Simulation summary

* Ir3PtAl4 [P4/mmm], neutral Al vacancy (13-fold site), 32-atom cell, from the pure elements: BEEF-vdW formation energy 2.18 eV
* YPd2Al [P63/mmc], neutral Al-on-Y antisite, 32-atom cell, from the pure elements: r2SCAN formation energy 1.56 eV
* BaLa₂MnS₅ [#140], neutral V_S defect, 4c position, (x, y, z) = (0, 0, 0), sulfur-rich environment: r2SCAN formation energy 3.59 eV
* Sc₃GaC [#221], neutral V_C defect, C-rich regime: r2SCAN formation energy 2.26 eV
* LaY2In [I-4m2], neutral In vacancy, 36-atom cell, from the pure elements: vdW-DF3-opt1 (remark: doubtful: it includes the strain energy of another functional's geometry) formation energy 3.09 eV
* ZrTa₂Pt₂Se₁₀ [#156], neutral Cuᵢ defect, 45-atom cell, μ_i = μ_i(pure element): PET-OMat-S (machine-learned potential) (remark: doubtful: it includes the strain energy of another functional's geometry) formation energy 0.71 eV
* Rb₂Zn₂OS₂ [#12], neutral V_O defect, 28-atom cell, μ_i = μ_i(pure element): HSE06 formation energy 4.01 eV
* copper(I) telluride [#12], neutral Te_Cu defect (11-fold site), 24-site supercell, μ_Cu at the Cu-rich limit: rVV10 formation energy 1.76 eV
* ScIr₂NiB [#123], neutral Ni_Ir defect, 30-atom cell, μ_i = μ_i(pure element): HSE06 (remark: doubtful: it includes the strain energy of another functional's geometry) formation energy 0.73 eV
* TaNb₂CN₂ [#156], neutral V_Nb defect (site 1 of 4), 48-atom cell, μ_i = μ_i(pure element): HSE06 (remark: doubtful: it includes the strain energy of another functional's geometry) formation energy 4.24 eV
* ordered CdS₀.₇₅Se₀.₂₅ [#6], neutral Cdᵢ defect, 32-atom cell, μ_i = μ_i(pure element): LDA formation energy 1.96 eV
* PtCuAl₆ [#47], neutral V_Cu defect, 32-atom cell, μ_i = μ_i(pure element): LDA (remark: doubtful: it includes the strain energy of another functional's geometry) formation energy 0.75 eV